Computed values

Crystal, Space group, Case, Functional, Remark, Result
C₈H₂₀N₁₄Ni, P1̄, -, r²SCAN+rVV10, -, electron mass (at 13° from a) 1.9 m_e; electron mass (at 18° from the normal to the ab plane) 7.7 m_e; electron mass (at 17° from the normal to the ac plane) 11 m_e
MnBa₂RbCl₈, P1̄, -, r²SCAN+U+rVV10, -, electron mass (at 4° from [011]) 5.5 m_e; electron mass (at 4° from a) 12 m_e
Al₆Ga₂Ni, Immm, -, r2SCAN, -, "electrons per atom (filled shells, Ni 3d) 8.9; band centre from the Fermi level (filled shells, Ni 3d) -3.02 eV; electrons per atom (filled shells, Ga 4s) 1.0; band centre from the Fermi level (filled shells, Ga 4s) -7.56 eV; electrons per atom (filled shells, Ga 4p) 2.6; band centre from the Fermi level (filled shells, Ga 4p) -3.84 eV"
Ga₂Sr₂Ba₃, C2/m, -, r2SCAN, -, elastic constant (C46) -0.1 GPa
L10 MnNi, P4/mmm, -, RPA@PBEsol, doubtful: it includes the strain energy of another functional's geometry, formation energy -0.19 eV per atom
Al₇MgAg₈O₁₆, P3̄m1, -, r²SCANh, -, volume 11.0 Å³ per atom
Cu3Au2Ga2, C2/m, -, r2SCAN, -, unscreened plasma energy of free electrons 6.83 eV; least unscreened plasma energy over polarisations 6.64 eV; lowest plasmon 13.25 eV; plasmonic quality −ε1/ε2 at 633 nm 0.90; sunlight absorbed by an opaque piece 26 %; daylight through a 10 nm film 26 %
zinc-blende SiGe, F-43m, "C on Si's site next to Sn on Ge's site, an ordered alloy", HSE06, C_Si–Sn_Ge(0) can rearrange into a lower defect; C_Si(0) can rearrange into a lower defect; Sn_Ge(0) can rearrange into a lower defect, binding energy (positive if they attract) (C_Si(0) + Sn_Ge(0) → C_Si–Sn_Ge(0)) 0.35 eV
TiCuNaS₃, Pnma, point defect Mn_{Cu}, r²SCAN with HSE06 band edges, further charges may be stable, transition level above valence band (+1/0) 0.73 eV; transition level below conduction band (+1/0) 0.23 eV
Ni2AuAl, P4/mmm, -, r2SCAN, -, resistivity times mean free path along worst axis 30.4 ×10⁻¹⁶ Ω m²
CaPt2Au10, Fmmm, -, r2SCAN, -, permittivity at 633 nm (ε1) -6.6; permittivity at 633 nm (ε2) 18
AlGa₃AsSb₃, Pmm2, "biaxial ε∥ = +1.2%, (100) plane", SevenNet-0 (machine-learned potential), -, volume 28.7 Å³ per atom
Sc2NTe, R-3m, -, r2SCAN, -, states at the Fermi level 0.62 per eV per atom
CrFe₄Li₃O₈, C2/m, -, r²SCAN+U shifted to the HSE06 gap, -, refractive index at 589 nm (at 5° from a) 2.15; refractive index at 589 nm (nearly perpendicular to the ab plane) 2.25; refractive index at 589 nm (along b) 2.27
Tl2GeSe3, P-1, interstitial H, r²SCAN+rVV10 with HSE06 band edges, -, transition level above valence band (+1/-1) 0.83 eV; transition level below conduction band (+1/-1) 0.77 eV
hexagonal tungsten carbide, -, -, r2SCAN, -, width of the hyperbolic range of photon energy 0.00 eV; chroma C* 4; lightness L* 72.5; redness a* 0.00; yellowness b* -4; least plasma energy over polarisations 3.09 eV